Compound, Symmetry, Method, Remark, Formation energy [eV/atom]
ordered Ba2Al0.5In0.5SnSb, Pm, PET-OMAD-S (machine-learned potential), -, -0.7
Y3AlSe2, Immm, r2SCAN+rVV10, -, -1.5
Cs4Ag3CaF12, Im-3m, r2SCAN meta-GGA, -, -2.5
Sn2Mo15S19, P63/m, r2SCAN meta-GGA, -, -0.7
ordered Cs0.5Rb0.5FeBr4, P-1, r2SCAN+U+rVV10, -, -1.1
Rh3IrPt2, P4/mmm, r2SCAN meta-GGA, -, 0.0
CuCr4SnSe8, F-43m, r2SCAN meta-GGA, -, -0.7
In3GaN2As2, Pmm2, HSE06 hybrid DFT, doubtful: it includes the strain energy of another functional's geometry, 0.0
K3Gd3O5NH, Cmc21, r2SCAN meta-GGA, -, -2.4
Zr6InC, R-3, r2SCAN meta-GGA, -, -0.3
Mn3FeGe3, Pmma, r2SCAN meta-GGA, -, -0.1
Fr2SiAs2, Ibam, r2SCAN+rVV10, -, -0.6
LaBO3, C2/c, r2SCAN meta-GGA, -, -3.3
C8H7NS2, P21, rVV10, -, -0.1
Ba2Ag3Ga, Pmm2, r2SCAN+SOC, -, -0.3
Ac4Ir2S, R-3m, r2SCAN+rVV10, -, -1.1
LaSc2NiIr2Sn3, Amm2, r2SCAN meta-GGA, -, -0.7
CsZnP, P63/mmc, r2SCAN meta-GGA, -, -0.5
In2Al2SbAs3, Cmmm, HSE06 hybrid DFT, doubtful: it includes the strain energy of another functional's geometry, -0.1
La2Ir3AgGe4, P-4m2, r2SCAN meta-GGA, -, -0.7
ordered Mg0.4Cd0.6Se0.4S0.6, Cm, PET-OMat-S (machine-learned potential), -, -0.9